Computed values

Formula	Symmetry	Case	Theory	Remark	Binding energy (positive if they attract) (Fermi level at the host's own trapped hole's level) [eV]
hafnium oxide (HfO<sub>2</sub>)	#29	scandium replacing hafnium adjacent to a vacant oxygen site (ScHf–VO)	HSE06	the host may rearrange around Sc_Hf(+1)	0.29